Simulation summary

We ran r²SCAN on the beryllium-vacancy pair (Be_Ga–V_N) in wurtzite GaN (space group No. 186) and found that its metastable transition level above valence band (+2/+1) is 0.49 eV and its metastable transition level above valence band (+1/0) is 0.35 eV.

When Co2In2IrSc5 (space group No. 127) is calculated with r²SCAN, the quadrupole coupling size (In) is 126 MHz and the highest NQR line (In) is 20.7 MHz.